Na2SeO4 [Fddd] by r²SCAN => cell volume 771.0 Å³, number of formula units Z 8
tetragonal BaMg2Cd4 [I4/mmm] by r2SCAN+rVV10 => cell volume (14 atoms) 345.8 Å³, volume per atom 24.70 Å³
trigonal TlMgSbBr6 [P-31c] by r²SCAN => cell volume (18 atoms) 631.7 Å³, volume per atom 35.09 Å³
TaCl4 [C2/m] by rVV10 => cell volume (Z = 4) 488.2 Å³, volume per atom 24.41 Å³
Sm4YbNi2B6 [R-3m] by r²SCAN => cell volume (hexagonal axes) 618.1 Å³, number of formula units Z 3
SrCu4P2 [R-3m] by LDA => cell volume (hexagonal axes, Z = 3) 311.8 Å³
CaGe2Te3 [Immm] by LDA => cell volume (Z = 2) 323.1 Å³, volume per atom 26.93 Å³
rhombohedral perovskite LaGaO3 by PBEsol => cell volume (hexagonal axes, 30 atoms) 351.1 Å³